Formula & Symmetry & System & Theory & Computed Eg [eV] & experiment \\
\hline
B2 TiCo & Pm-3m & - & r2SCAN meta-GGA & 0.0 & band gap 0 eV (a metal, no gap) \\
Ba2CrN3 & Cmcm & - & HSE06 hybrid DFT & 0.7 & - \\
Sr₂CaO₃ & P-3m1 & under biaxial strain of -0.5% in the (0001) plane & M06 & 5.6 & - \\
Cu₂ZnSiTe₂S₂ & C2 & - & HSE06 hybrid DFT & 1.6 & - \\